Calculated properties

- CuTa$_{2}$P$_{6}$O$_{21}$ (P2$_{1}$/c, monoclinic), point defect V$_{\mathrm{P}}^{×}$, site 4e at 0.19 0.6 0.34, P-rich: DFT-r2SCAN unrelaxed defect formation energy 15.35 eV, change in total magnetic moment 3 μ_B
- stannite-type FeCu$_{2}$GeSe$_{4}$, point defect V$_{\mathrm{Fe}}^{×}$, Fe-rich: DFT-r2SCAN unrelaxed defect formation energy 1.14 eV
- ThCr2Si2-type SrPd2Sb2 (I4/mmm), neutral Sr vacancy, Sr-rich: DFT-r2SCAN unrelaxed defect formation energy 3.75 eV, change in total magnetic moment 0.0 μ_B
- luzonite-type In$_{0.75}$Ga$_{0.25}$As (P$\bar{4}$3m, cubic), point defect V$_{\mathrm{In}}^{×}$, In-rich: r2SCAN+rVV10 unrelaxed defect formation energy 4.13 eV
- scandium oxybromide (Pmmn, orthorhombic), point defect V$_{\mathrm{O}}^{×}$, O-rich: r2SCAN+rVV10 unrelaxed defect formation energy 7.05 eV, change in total magnetic moment 0.0 μ_B
- zirconium molybdate (P$\bar{3}$m1, trigonal), point defect V$_{\mathrm{Mo}}^{×}$, Mo-rich: r2SCAN+rVV10 unrelaxed defect formation energy 18.15 eV, change in total magnetic moment 0.0 μ_B
- InScO$_{3}$ (R$\bar{3}$, rhombohedral), point defect V$_{\mathrm{O}}^{×}$, O-rich: DFT-r2SCAN unrelaxed defect formation energy 5.64 eV, change in total magnetic moment 0.0 μ_B
- ordered In$_{1.75}$Ga$_{0.25}$O$_{3}$ (C2/c, monoclinic), point defect V$_{\mathrm{O}}^{×}$, site 8f at 0.13 0.37 0.04, O-rich: DFT-r2SCAN unrelaxed defect formation energy 4.35 eV, change in total magnetic moment 0.0 μ_B
- Y$_{5}$Ge$_{3}$C (P6$_{3}$/mcm, hexagonal), point defect V$_{\mathrm{C}}^{×}$, C-rich: DFT-r2SCAN (remark: Another defect let the crystal relax to a form that is 5 meV per atom lower, so the crystal may be unstable, though in a metal so small a gain may come from the sampling of k-points) unrelaxed defect formation energy 0.34 eV
- hexagonal YGaO3 (P63cm), neutral Ga vacancy, Ga-rich: DFT-r2SCAN unrelaxed defect formation energy 10.56 eV, change in total magnetic moment 1 μ_B
- ZnNi$_{9}$Mo$_{2}$ (P4/mmm, tetragonal), point defect V$_{\mathrm{Ni}}^{×}$, site 1c at 0.5 0.5 0, Ni-rich: DFT-r2SCAN unrelaxed defect formation energy 1.39 eV
- strontium pyroniobate (Cmc2$_{1}$, orthorhombic), point defect V$_{\mathrm{O}}^{×}$, site 4a at 0 0.3 0.21, O-rich: DFT-r2SCAN unrelaxed defect formation energy 6.79 eV
- CaPtGa2 (Cmcm), neutral Ga vacancy, Ga-rich: DFT-r2SCAN unrelaxed defect formation energy 1.82 eV, change in total magnetic moment 0.0 μ_B
- La4Ni3O10 (Cmce), neutral Ni vacancy, site 8f at 0 0.14 1.0, Ni-rich: r2SCAN+U unrelaxed defect formation energy 4.46 eV, change in total magnetic moment -4 μ_B
- LaAu2 (P6/mmm), neutral Au vacancy, Au-rich: DFT-r2SCAN unrelaxed defect formation energy 1.55 eV
- Cr$_{2}$Sc$_{2}$Ba$_{3}$As$_{2}$O$_{5}$ (I4/mmm, tetragonal), point defect V$_{\mathrm{Ba}}^{×}$, site 2a at 0 0 0, Ba-rich: DFT-r2SCAN unrelaxed defect formation energy 7.24 eV, change in total magnetic moment 0.0 μ_B
- greenockite (cadmium sulfide), point defect V$_{\mathrm{S}}^{×}$, S-rich: r2SCAN+rVV10 unrelaxed defect formation energy 3.79 eV, change in total magnetic moment 0.0 μ_B
- hP12-WB2 (P63/mmc), neutral W vacancy, W-rich: DFT-r2SCAN unrelaxed defect formation energy 1.88 eV, change in total magnetic moment 0.0 μ_B
- alpha-beryllium oxide, point defect V$_{\mathrm{O}}^{×}$, O-rich: DFT-r2SCAN unrelaxed defect formation energy 8.05 eV, change in total magnetic moment 0.0 μ_B
- lanthanum oxytelluride (I4/mmm, tetragonal), point defect V$_{\mathrm{Te}}^{×}$, Te-rich: DFT-r2SCAN unrelaxed defect formation energy 4.35 eV, change in total magnetic moment 0.0 μ_B
- sulvanite VCu$_{3}$S$_{4}$ (P$\bar{4}$3m, cubic), point defect v$_{\mathrm{Cu}}^{×}$, Cu-rich: DFT-r2SCAN unrelaxed defect formation energy 1.37 eV